First-principles data

Task: estimate the r²SCAN result for Sr5Si2Bi in No. 140.
Answer: electron population outside the atomic regions per formula unit 0.33

Task: estimate the r²SCAN result for Ca6Sn2O in No. 225.
Answer: electron population outside the atomic regions per formula unit 0.99

Task: estimate the r²SCAN result for Sc6Rh2Pd in Fmmm.
Answer: electron population outside the atomic regions per formula unit 0.30

Task: estimate the r²SCAN result for Ba6MgSi2 in Immm.
Answer: electron population outside the atomic regions per formula unit 0.22

Task: estimate the r²SCAN result for Mg14HfZr in No. 6.
Answer: electron population outside the atomic regions per formula unit 1.01

Task: estimate the r²SCAN result for Sc8ZnGa2 in No. 12.
Answer: electron population outside the atomic regions per formula unit 0.28

Q: What does r²SCAN give for La10Ge3Sb3 in No. 189?
A: The electron population outside the atomic regions per formula unit is 0.12.

Task: estimate the r²SCAN+rVV10 result for Ca5Sb2As in No. 62.
Answer: electron population outside the atomic regions per formula unit 0.32

Q: What does r²SCAN give for Y3SiN in No. 63?
A: The electron population outside the atomic regions per formula unit is 0.07.

Task: estimate the r²SCAN+rVV10 result for K8I3Cl4 in No. 12.
Answer: electron population outside the atomic regions per formula unit 0.54

Task: estimate the r²SCAN result for Ba9In3O2 in No. 164.
Answer: electron population outside the atomic regions per formula unit 0.37

Q: What does r²SCAN give for Sc3Ag4 in I4/mmm?
A: The electron population outside the atomic regions per formula unit is 0.10.

Q: What does r²SCAN give for Sc3InAl in No. 63?
A: The electron population outside the atomic regions per formula unit is 0.45.

Task: estimate the r²SCAN result for La12Ni6Ge in Im-3.
Answer: electron population outside the atomic regions per formula unit 0.44

Q: What does r²SCAN give for Sr5Pt2Ag in No. 140?
A: The electron population outside the atomic regions per formula unit is 0.05.

Task: estimate the r²SCAN result for Ca6Cu2Al in No. 71.
Answer: electron population outside the atomic regions per formula unit 0.90